At the DFT (r2SCAN) level, LiCuNpO4 (Imma, No. 74) shows a magnetic moment of 0.14 μ_B/atom.

At the hybrid DFT (HSE06) level, TiSn2 (P6222) shows a magnetic moment of 0.00 μ_B/atom.

At the DFT (r2SCAN) level, Mn4Rh3Pd2Cd3 (P4/mmm, No. 123) shows a magnetic moment of 0.00 μ_B/atom.

At the DFT (r2SCAN) level, Na4Li3Mo3O12Cl (P-43n, No. 218) shows a magnetic moment of 0.00 μ_B/atom.

According to r2SCAN+U, Ba2LaWO6 (C2/m, No. 12) has a magnetic moment of 0.00 μ_B/atom.

At the r2SCAN+rVV10 level, Tl3Sr2NpS6 (C2/m, No. 12) shows a magnetic moment of 0.00 μ_B/atom.

According to r2SCAN+U, NiP3O9 (P-1, No. 2) has a magnetic moment of 0.00 μ_B/atom.

At the DFT (r2SCAN) level, NbFe2Co8 (C2/m, No. 12) shows a magnetic moment of 1.56 μ_B/atom.